Calculated properties

[r2SCAN+rVV10] ClH2O2Tm (P2_1/m), absolute temperature 300 K: cubic forces at classical thermal displacements percent of harmonic = 17
[DFT-r2SCAN] O6PtSnSr2 (P2_1/c), absolute temperature 300 K: cubic forces at classical thermal displacements percent of harmonic = 16, four phonon percent of heat carrying phonons scattering = 10, tunnelling percent of conductivity = 13
[DFT-r2SCAN] MgO6SnTe (P-31c), absolute temperature 300 K: cubic forces at classical thermal displacements percent of harmonic = 13, four phonon percent of heat carrying phonons scattering = 2, tunnelling percent of conductivity = 2
[DFT-r2SCAN] laffittite (AgAsHgS3), absolute temperature 300 K: cubic forces at classical thermal displacements percent of harmonic = 22, four phonon percent of heat carrying phonons scattering = 33, tunnelling percent of conductivity = 39
[r2SCAN+U] CoMg14NiO16 (Pmmm), absolute temperature 300 K: cubic forces at classical thermal displacements percent of harmonic = 13, four phonon percent of heat carrying phonons scattering = 4
[DFT-r2SCAN] In2O5P (P-1), absolute temperature 300 K: cubic forces at classical thermal displacements percent of harmonic = 14, four phonon percent of heat carrying phonons scattering = 9, tunnelling percent of conductivity = 7
[r2SCAN+U] NiO3Pd (R-3), absolute temperature 300 K: cubic forces at classical thermal displacements percent of harmonic = 13, four phonon percent of heat carrying phonons scattering = 3, tunnelling percent of conductivity = 1
[DFT-r2SCAN] AlNiS7Sm3 (P6_3), absolute temperature 300 K: cubic forces at classical thermal displacements percent of harmonic = 17, four phonon percent of heat carrying phonons scattering = 4, tunnelling percent of conductivity = 11
[DFT-r2SCAN] σ-AlTa2 (P4_2/mnm), absolute temperature 600 K: cubic forces at classical thermal displacements percent of harmonic = 15, four phonon percent of heat carrying phonons scattering = 14, tunnelling percent of conductivity = 2
[r2SCAN+U] Mg3NiO4 (Pm-3m), at 600 K: cubic forces at classical thermal displacements percent of harmonic = 21, four phonon percent of heat carrying phonons scattering = 12, tunnelling percent of conductivity = 5
[DFT-r2SCAN] Cl4MgNa2 (Pbam), absolute temperature 300 K: cubic forces at classical thermal displacements percent of harmonic = 25, four phonon percent of heat carrying phonons scattering = 18, tunnelling percent of conductivity = 28
[r2SCAN+U] Co4O8Zn (C2/m), absolute temperature 600 K: cubic forces at classical thermal displacements percent of harmonic = 19, four phonon percent of heat carrying phonons scattering = 21, tunnelling percent of conductivity = 16
[DFT-r2SCAN] γ-copper pyrovanadate, absolute temperature 300 K: cubic forces at classical thermal displacements percent of harmonic = 16, four phonon percent of heat carrying phonons scattering = 16, tunnelling percent of conductivity = 19
[DFT-r2SCAN] FMo2O7Sc (P2/c), absolute temperature 600 K: cubic forces at classical thermal displacements percent of harmonic = 21, four phonon percent of heat carrying phonons scattering = 17, tunnelling percent of conductivity = 27
[DFT-r2SCAN] Ba2CaTeO6 (Fm-3m), at 300 K: cubic forces at classical thermal displacements percent of harmonic = 14, four phonon percent of heat carrying phonons scattering = 32, tunnelling percent of conductivity = 7
[r2SCAN+rVV10] Cs2MoSe4 (Pnma), absolute temperature 300 K: cubic forces at classical thermal displacements percent of harmonic = 21, four phonon percent of heat carrying phonons scattering = 17, tunnelling percent of conductivity = 29
[DFT-r2SCAN] Li9NS3 (Pm-3m), absolute temperature 300 K: cubic forces at classical thermal displacements percent of harmonic = 19, four phonon percent of heat carrying phonons scattering = 16, tunnelling percent of conductivity = 16
[r2SCAN+U] FeIrMgO6 (P-31c), absolute temperature 300 K: cubic forces at classical thermal displacements percent of harmonic = 17, four phonon percent of heat carrying phonons scattering = 4, tunnelling percent of conductivity = 5
[DFT-r2SCAN] Ge3W5 (I4/mcm), absolute temperature 600 K: cubic forces at classical thermal displacements percent of harmonic = 19, four phonon percent of heat carrying phonons scattering = 10, tunnelling percent of conductivity = 14
[DFT-r2SCAN] Mg2O8P2Sr (P-3), absolute temperature 300 K: cubic forces at classical thermal displacements percent of harmonic = 14
[r2SCAN+rVV10] Ga2STe3Zn (P1), absolute temperature 600 K: cubic forces at classical thermal displacements percent of harmonic = 26, four phonon percent of heat carrying phonons scattering = 15, tunnelling percent of conductivity = 2
[r2SCAN+U] 2H-cuprous chromite, absolute temperature 300 K: cubic forces at classical thermal displacements percent of harmonic = 16, four phonon percent of heat carrying phonons scattering = 14, tunnelling percent of conductivity = 0.00
[DFT-r2SCAN] Zn2SeS (P-4m2), at 300 K: cubic forces at classical thermal displacements percent of harmonic = 21, four phonon percent of heat carrying phonons scattering = 14, tunnelling percent of conductivity = 0.00
[r2SCAN+rVV10] Ba2ScAlTe5 (Cmc21), at 600 K: cubic forces at classical thermal displacements percent of harmonic = 29, four phonon percent of heat carrying phonons scattering = 17, tunnelling percent of conductivity = 22